First-principles data

| compound | symmetry | case | functional | isotropic surface stress f (tensile positive) [N/m] |
|---|---|---|---|---|
| Cs | Im-3m | (110) surface, ending in half a plane of Cs over Cs | r2SCAN | 0.0 |